Calculated properties

We ran r2SCAN on Mn₂FeIr (space group I-4m2) and found that its atomization energy per atom is 4.82 eV per atom, its total density of states (TDOS) at E_F is 0.41 per eV per atom, its band-structure Sommerfeld coefficient γ_band is 3.84 mJ/(mol K²), its mass per unit volume is 11.03 g cm⁻³ and its spin-orbit-corrected formation energy per atom is -0.251 eV per atom.
When Sc₄MgNi₅ (space group P4/mmm) is calculated with r2SCAN, the energy above the ground-state hull is 31 meV/atom, the atomization energy per atom is 4.51 eV per atom, the total density of states (TDOS) at E_F is 0.57 per eV per atom, the band-structure Sommerfeld coefficient γ_band is 13.3 mJ/(mol K²) and the mass per unit volume is 5.42 g cm⁻³.